Simulation summary

Al3 As1 N2 [P3m1, No. 156] was studied in HSE06 hybrid DFT, where its lowest optical phonon at the zone centre (negative if imaginary) equals 95.71 cm⁻¹.

Pt4 Ti3 [I4/mmm, No. 139] (uniaxial strain ε = -1.6% along [100]) was studied in HSE06 hybrid DFT, where its lowest optical phonon at the zone centre (negative if imaginary) equals 66.39 cm⁻¹.

Within DFT (PBEsol), ScIn3Ga2N6 [P3m1] is found to have a lowest optical phonon at the zone centre (negative if imaginary) of 48.44 cm⁻¹.

Within DFT (PBEsol), NaCl-type indium(II) selenide (ε = +3% along [001], all other strain components zero) is found to have a lowest optical phonon at the zone centre (negative if imaginary) of 58.12 cm⁻¹.

Al3 Cu1 Zn2 [P3̄m1, No. 164] was studied in r2SCAN meta-GGA, where its lowest optical phonon at the zone centre (negative if imaginary) equals 65.80 cm⁻¹.

Within DFT (PBEsol), Al3 Mn2 Ru1 [P4/mmm, No. 123] is found to have a lowest optical phonon at the zone centre (negative if imaginary) of 142.6 cm⁻¹.

Within r2SCAN meta-GGA, Cs3 Li1 Rb2 Sb2 [R3̄m, No. 166] is found to have a lowest optical phonon at the zone centre (negative if imaginary) of 30.16 cm⁻¹, a mean electronic relative permittivity of 5.830 and a long-wavelength refractive index (mean over directions) of 2.414.

Within r2SCAN meta-GGA, SnGe5N8 [F-43m] (+1.6% biaxial strain in the (001) plane) is found to have a lowest optical phonon at the zone centre (negative if imaginary) of 140.0 cm⁻¹, a mean lattice thermal conductivity at 300 K of 26.00 W/(m K), a lattice thermal conductivity across the c axis at 300 K of 24.63 W/(m K), a lattice thermal conductivity along the c axis at 300 K of 28.73 W/(m K) and a mean lattice thermal conductivity at 300 K with a single isotope of each element of 27.14 W/(m K).